At the SevenNet-0 (machine-learned potential) level, ZrN (space group #189) shows a volume of the unit cell of 80.82 Å³ and a number of atoms in the cell of 6.
According to r²SCAN-L, ZnLuNO (space group Pmma) has a volume of the unit cell (8 atoms) of 108.2 Å³.
At the DFT-PBE level, K₂TiF₆ (space group #164) shows a cell volume of 140.9 Å³ and a number of atoms in the cell of 9.
At the DFT-r2SCAN level, Zr₆PtSb₂ (space group #189) shows a cell volume V (9 atoms) of 198.1 Å³.
According to DFT-PBE, LiYF4 (space group I41/a) has a cell volume (24 atoms) of 295.9 Å³ and a volume per atom of 12.33 Å³.
According to r²SCAN+rVV10, SeO2 (space group P212121) has a cell volume V (Z = 4) of 173.0 Å³.
According to DFT-PBE, TaW₃Si₈ (space group #139) has a unit cell volume of 334.1 Å³ and a number of formula units Z of 2.
According to PET-OMat-S (machine-learned potential), Y₂Pt₂In (space group #71) has a cell volume of 223.3 Å³ and a number of formula units Z of 2.
At the HSE06+D3 level, zircon-type ScVO₄ (space group #141) shows a unit cell volume (Z = 4) of 274.3 Å³.
According to DFT-r2SCAN, Sr₂PdH₄ (space group #139) has a cell volume V (14 atoms) of 209.8 Å³.
At the WC level, BaSbO₂Cl (space group #63) shows a unit-cell volume (Z = 4) of 410.1 Å³.
According to DFT-r2SCAN, Ta₂MnB₂ (space group #71) has a volume of the conventional unit cell (10 atoms) of 113.2 Å³ and a volume per atom of 11.32 Å³.
According to DFT-PBEsol, Ga₃PBi₂ (space group #44) has a unit cell volume (12 atoms) of 327.2 Å³ and a volume per atom of 27.27 Å³.
At the DFT-r2SCAN level, Ag₂CdSiSe₃S (space group #8) shows a unit cell volume (Z = 2) of 396.3 Å³ and a volume per atom of 24.77 Å³.
At the DFT-PBEsol level, KLuSe₂ (space group #164) shows a volume of the unit cell of 109.6 Å³ and a number of formula units Z of 1.
According to PET-MAD-S 1.6 (machine-learned potential), In₄AlP₅ (space group #160) has a unit cell volume (hexagonal axes) of 739.1 Å³ and a number of formula units Z of 3.
According to MACE-MPA-0 (machine-learned potential), Mn5Si3-type Mo₅Si₃ has a cell volume V of 231.5 Å³, a number of atoms in the cell of 16 and a volume per atom of 14.47 Å³.
According to r²SCAN+D4, Ti₂Nb₄N₃Cl₅F (space group #7) has a volume of the conventional unit cell (30 atoms) of 488.7 Å³.
At the DFT-r2SCAN level, Pb2TeS (space group R-3m) shows a unit cell volume (hexagonal axes, 12 atoms) of 366.1 Å³.
According to DFT-HSE06, Ni₂In₃ (space group #164) has a volume of the unit cell (Z = 1) of 88.02 Å³ and a volume per atom of 17.60 Å³.
According to optB88-vdW, Ga2TeSe (space group P4mm) has a cell volume V of 101.4 Å³ and a number of atoms in the cell of 4.
According to DFT-r2SCAN, CaAgTe2 (space group C2/m) has a unit-cell volume of 506.2 Å³, a number of formula units Z of 4 and a volume per atom of 31.64 Å³.
At the DFT-r2SCAN level, shandite-type Ni3Sn2S2 (space group R-3m) shows a conventional cell volume (hexagonal axes, 21 atoms) of 342.2 Å³ and a volume per atom of 16.29 Å³.
At the PBE+D3(BJ) level, Mo₃ReS₆Se₂ (space group #8) shows a volume of the conventional unit cell (24 atoms) of 426.1 Å³.